DFT results

Task: estimate the DFT-PBEsol result for Au1 Cu1 In4 Sc6 in I4/mmm.
Answer: unit cell volume (24 atoms) 489.3 Å³

Q: What does DFT-PBEsol give for Ag1 Cs1 I2 in P4/nmm?
A: The unit cell volume is 324.1 Å³ and the number of atoms in the cell is 8.

Task: estimate the SevenNet-l3i5 (machine-learned potential) result for Al1 Mg2 in Pnma.
Answer: cell volume 249.5 Å³ and number of formula units Z 4

Task: estimate the PET-OMat-S (machine-learned potential) result for CrB-type SrSi in Cmcm.
Answer: unit cell volume (Z = 4) 222.9 Å³ and volume per atom 27.87 Å³

Task: estimate the PET-OMAD-S (machine-learned potential) result for Ca3 Ni1 Re1 Se7 in I4mm.
Answer: unit cell volume 542.5 Å³ and number of formula units Z 2

Task: estimate the DFT (LDA) result for Y2PdGa in Fm-3m.
Answer: unit-cell volume 334.1 Å³ and number of formula units Z 4

Task: estimate the SevenNet-0 (machine-learned potential) result for Br5 Ca1 Ti1 in C2/c.
Answer: volume of the conventional unit cell 931.9 Å³ and number of atoms in the cell 28

Q: What does DFT-PBEsol give for Ge1 Sn7 in I-42m?
A: The unit-cell volume is 414.3 Å³ and the number of formula units Z is 2.